Y$_{4}$ZrSi$_{3}$ [P$\bar{3}$1m] was studied in r²SCAN, where its E$_{hull}$ equals 38 meV atom⁻¹, its cohesive energy per atom equals 5.29 eV atom⁻¹, its DOS at the Fermi level equals 0.52 per eV per atom, its bare Sommerfeld coefficient equals 9.92 mJ/(mol K²) and its density equals 4.70 g/cm^3.
BaPd2SbP [I4/mmm] was studied in r²SCAN, where its E$_{hull}$ equals 31 meV atom⁻¹, its cohesive energy per atom equals 4.09 eV atom⁻¹, its DOS at the Fermi level equals 0.36 per eV per atom, its bare Sommerfeld coefficient equals 4.25 mJ/(mol K²), its density equals 7.51 g/cm^3 and its ΔH$_{f}$ (incl. SOC) equals -0.851 eV atom⁻¹.
CaF2-type CoSi$_{2}$ (biaxially strained by +1% in the (110) plane) was studied in PBEsol+DMFT, where its electronic specific-heat coefficient γ equals 2.658 mJ/(mol K²). Measurements on unstrained CoSi2 (Fm-3m) find a Sommerfeld coefficient of 3.69 mJ/(mol K²) (low-temperature specific heat).
Within r2SCAN+rVV10, ordered Sn$_{0.5}$Ge$_{0.5}$Se [Pmc2$_{1}$] is found to have a heat capacity at constant volume (50 K) of 23.0 J/(mol K), a heat capacity at constant volume (100 K) of 38.4 J/(mol K), a heat capacity at constant volume (200 K) of 46.4 J/(mol K), a heat capacity at constant volume (298 K) of 48.2 J/(mol K), a heat capacity at constant volume (600 K) of 49.4 J/(mol K) and a heat capacity at constant volume (1000 K) of 49.8 J/(mol K).
Sr3Ga3Ge2 [Cmcm] was studied in r²SCAN, where its E$_{hull}$ equals 55 meV atom⁻¹, its cohesive energy per atom equals 3.32 eV atom⁻¹, its DOS at the Fermi level equals 0.32 per eV per atom, its bare Sommerfeld coefficient equals 6.00 mJ/(mol K²) and its density equals 4.87 g/cm^3.
Ba$_{3}$Zn$_{3}$N$_{4}$ [C2] was studied in PET-MAD, harmonic, at constant volume, on a structure that the potential relaxed and DFT didn't, where its MLIP harmonic C$_{V}$(298 K) equals 214 J/(mol K).
CoRh [P$\bar{6}$m2] was studied in r²SCAN, where its E$_{hull}$ equals 45 meV atom⁻¹, its cohesive energy per atom equals 5.07 eV atom⁻¹, its DOS at the Fermi level equals 0.78 per eV per atom, its bare Sommerfeld coefficient equals 3.66 mJ/(mol K²) and its density equals 10.67 g/cm^3.
Within PBEsol+DMFT, Y$_{2}$Cr$_{2}$In [Cmmm] is found to have an electronic specific-heat coefficient γ of 17.490 mJ/(mol K²).